Computed values

crystal & space group & functional & volume of the unit cell (hexagonal axes, Z = 3) [Å³] \\
\hline
MnPtCl6 & R-3 & PBEsol & 507.4 \\